First-principles data

1. RbCeCo2Cl8 (R-3): r2SCAN+U+rVV10 minimum cobalt–chlorine bond distance d_min 2.20 Å, minimum cerium–chlorine bond distance d_min 2.77 Å, minimum rubidium–chlorine bond distance d_min 3.60 Å
2. AlMgLa3S7 (P63, No. 173), lithium on the magnesium site (Li_Mg): r2SCAN with HSE06 band edges (remark: further charges may be stable) charge-state transition level (0/1−) referenced to the VBM 0.38 eV, charge-state transition level (0/1−) under the CBM 2.99 eV
3. F-43m CuBr(110)/I-42d ZnSnAs2(110) heterostructure: HSE06 (remark: not checked against measurements) valence band offset (CuBr relative to ZnSnAs2) -0.47 eV, conduction band offset (CuBr relative to ZnSnAs2) 1.05 eV
4. CsCuAs (C2/m), (010) surface, 6.2 Å film: vdW-DF-cx surface electron affinity 3.02 eV